r2SCAN predicts that NaPdAlF6 (space group P-31c) has an electron effective mass of 31.00 m_e.
r2SCAN+U gives the (100) face of trivanadium heptaoxide (V3O7) (space group C2/c) (O-terminated, with O and VO beneath, from the bulk band edges) a surface electron affinity of 5.73 eV.
HSE06 gives an O–Ge defect pair (ON–GeGa) in α-gallium mononitride a binding energy (positive if they attract) (Fermi level at the valence band's top) of -0.85 eV, a binding energy (positive if they attract) (Fermi level at mid-gap) of -0.85 eV, a binding energy (positive if they attract) (Fermi level at the conduction band's bottom) of 0.32 eV and a binding energy (positive if they attract) (between neutral defects) of 0.32 eV.
r2SCAN predicts that Sr4IrZn3 (space group Pmm2) (remark: metallic, and in good metals electrons carry most of the heat) has a bulk over shear modulus of 2.12, a longitudinal sound speed of 3.12 km/s, a transverse sound speed of 1.68 km/s, a mean sound speed of 1.87 km/s, a Debye temperature of 180 K and a minimum lattice thermal conductivity of 0.38 W/(m K).
r2SCAN+rVV10 gives a neutral N vacancy in Ga2AlN3 (space group I-4m2) (N-rich) a formation energy of 4.18 eV.
r2SCAN gives Mg3Ni7As4 (space group C2/m) a mean interband ε2 from 800 to 2500 nm of 36.
r2SCAN gives 119Sn Mössbauer spectroscopy of La3CuAl3Sn2 (space group P-62m) an isomer shift against CaSnO3 or SnO2 (Sn) of 1.97 mm/s, a quadrupole splitting (Sn) of 1.66 mm/s, a field gradient Vzz (Sn) of -20.0 ×10²¹ V/m² and a field gradient's asymmetry (Sn) of 0.00.
r2SCAN gives Y5PdS4 (space group C2/m) a width of hyperbolic range of 0.00 eV and a mean interband ε2 from 800 to 2500 nm of 30.